{"formula": "HfS2", "sg": "Fd-3m", "xc": "DFT (r2SCAN)", "unit cell volume [Å³]": 1111, "number of atoms in the cell": 48, "volume per atom [Å³]": 23.15}
{"formula": "GaAsSSe3", "sg": "P1", "xc": "DFT-LDA", "unit cell volume (Z = 1) [Å³]": 143.3}
{"formula": "NbTi2S2Se4", "sg": "P3m1, trigonal", "xc": "r²SCAN+D3(BJ)", "unit cell volume [Å³]": 194.8, "number of atoms in the cell": 9}
{"formula": "RbGaH4", "sg": "I-4m2", "xc": "DFT-LDA", "unit cell volume (Z = 2) [Å³]": 179.1}
{"formula": "YAg2F6", "sg": "Immm", "xc": "DFT (r2SCAN)", "unit cell volume (Z = 2) [Å³]": 248.0, "volume per atom [Å³]": 13.78}
{"formula": "CoPtNi2Si5", "sg": "P3m1", "xc": "DFT (PBEsol)", "unit cell volume (Z = 1) [Å³]": 119.3}
{"formula": "TlTe", "sg": "Pm-3m, cubic", "xc": "r²SCAN+rVV10", "unit cell volume [Å³]": 60.90, "number of atoms in the cell": 2}
{"formula": "CuNbO3", "sg": "Pnma", "xc": "DFT (r2SCAN)", "unit cell volume (Z = 4) [Å³]": 224.8}